{"formula": "C₆HF₅O", "sg": "Cc, #9", "xc": "DFT (LDA)", "volume of the conventional unit cell (156 atoms) [Å³]": 1579, "volume per atom [Å³]": 10.12}
{"formula": "AgCl₆CsInK", "sg": "F4̄3m, #216", "xc": "DFT (r2SCAN)", "volume of the unit cell [Å³]": 1139, "number of atoms in the cell": 40}